| crystal | symmetry | functional | remark | birefringence (extraordinary less ordinary index) |
|---|---|---|---|---|
| tetragonal HfO2 | - | DFT (PBE) | doubtful | -0.119 |
| ordered Rb0.75K0.25I | No. 221 | DFT (PBEsol) | - | 0.000 |